Computed values

| Formula | Space group | Method | Result |
|---|---|---|---|
| MoRuN₂ | P3m1 | PET-OMAD-S (machine-learned potential) | unit cell volume (Z = 2) 79.09 Å³ |
| AuAlO₂ | Pna2₁ | GGA-PBEsol | unit cell volume (16 atoms) 246.6 Å³ |
| Mn₂ReCSn | P4/mmm | GGA-PBEsol | unit cell volume 62.05 Å³; number of formula units Z 1; volume per atom 12.41 Å³ |
| CaPtO₃ | Cmcm | HSE06+D3 | unit cell volume 220.4 Å³; number of atoms in the cell 20 |
| Hf₃Zr₅N₈ | P-3m1 | r²SCAN | unit cell volume (16 atoms) 190.9 Å³ |
| AgReO4 | I41/a | PET-OMAD-S (machine-learned potential) | unit cell volume (24 atoms) 324.4 Å³; volume per atom 13.52 Å³ |
| ZrMoO5 | P21/c | r²SCAN | unit cell volume (28 atoms) 360.1 Å³; volume per atom 12.86 Å³ |
| La₂Mn₂N₃Cl₃ | P-6m2 | GGA-PBE | unit cell volume (10 atoms) 201.2 Å³; volume per atom 20.12 Å³ |
| SrGe₂ | I4₁/amd | GGA-PBEsol | unit cell volume 298.0 Å³; number of atoms in the cell 12 |
| MgAgIn | F-43m | DFT-LDA | unit cell volume (12 atoms) 257.6 Å³ |
| Sc₂FeH₂ | I4/mmm | GGA-PBE | unit cell volume (Z = 2) 117.7 Å³ |
| PbCd2I6 | R3m | DFT-LDA | unit cell volume (hexagonal axes, Z = 3) 941.0 Å³; volume per atom 34.85 Å³ |
| orthorhombic HoNiO₃ | - | r²SCAN | unit cell volume 207.2 Å³; number of atoms in the cell 20 |
| AgSrF4 | I4/mcm | GGA-PBE | unit cell volume (Z = 4) 387.8 Å³; volume per atom 16.16 Å³ |
| In₂NAs | I-42d | GGA-PBEsol | unit cell volume (16 atoms) 332.3 Å³ |
| LaPtAuZn2 | P4/nmm | r²SCAN | unit cell volume (10 atoms) 199.7 Å³ |
| YMgPtIn₄ | P4/mmm | r²SCAN | unit cell volume 160.7 Å³; number of atoms in the cell 7 |
| MgCdZn₂Te₂Se₂ | P2₁2₁2 | r²SCAN | unit cell volume 449.3 Å³; number of formula units Z 2; volume per atom 28.08 Å³ |
| Li3TaS4 | P-43m | r2SCAN+rVV10 | unit cell volume (Z = 1) 216.1 Å³ |
| rock-salt InN | - | r²SCAN | unit cell volume (Z = 4) 101.4 Å³ |
| MgZn4Se5 | I-4m2 | HSE | unit cell volume 475.6 Å³; number of formula units Z 2 |
| MgCd₄Se₅ | I-4m2 | PET-OMAD-S (machine-learned potential) | unit cell volume 554.8 Å³; number of formula units Z 2; volume per atom 27.74 Å³ |
| LiBaLuS₃ | Cmcm | HSE06+D3 | unit cell volume (24 atoms) 520.8 Å³ |
| LiOsO₄ | P-1 | r²SCAN | unit cell volume 129.1 Å³; number of atoms in the cell 12; volume per atom 10.76 Å³ |